Formula & Space group & Case & Theory & Ni binding energy (one added atom) [eV] & Partial atomic volume of a single added Ni atom [Å^3] & M_tot(host cell + one Ni atom) − M_tot(host cell) [Bohr magnetons] \\
\hline
MoZnN2 & P63mc & Ni interstitial defect & r2SCAN & -2.98 & 7.9 & 0.00 \\